Calculations on trigonal MnPdTeO6 (space group P-31c, #163) (gap: HSE06, wavelength: 589, thickness: 200) with r²SCAN+U with independent particles and HSE06's gap, at long wavelengths yield a long-wave refractive index by independent particles of 2.46 and a long-wave birefringence by independent particles of 0.247.

With r²SCAN+U with independent particles and HSE06's gap, at long wavelengths, we obtain for monoclinic La2MgMnO6 (space group P21/c, #14) (gap: HSE06, wavelength: 193, thickness: 500) a long-wave refractive index by independent particles of 2.19 and a long-wave birefringence by independent particles of 0.025.